Formula & Space group & Theory & Density of states at the Fermi level [per eV per atom] \\
\hline
V₃Nb₂Ge & R3̄m & r²SCAN & 0.92 \\
CoFe₂Cr & P4/mmm & r²SCAN & 0.63 \\
TiP-type ZrAs & P63/mmc & r²SCAN & 0.34 \\
Sn₃Rh₂CoMg₃ & P6̄2m & r²SCAN & 0.42 \\
Pt₃LaGe₂ & P6₃/mmc & r²SCAN & 0.45 \\
Mg4Al3 & P63/m & r²SCAN & 0.45 \\
Sr₄Ba₅ & I4/mmm & r²SCAN & 1.01 \\
Tl5PaS6 & C2/m & r2SCAN+rVV10 & 0.57 \\
AlAuCa & Pnma & r²SCAN & 0.34 \\
Pt₄Pd₃V & C2/m & r²SCAN & 0.84 \\
Ti₅Si₂As₂ & Cmce & r²SCAN & 0.34 \\
Au₆Cu₅Sc & Cmmm & r²SCAN & 0.38 \\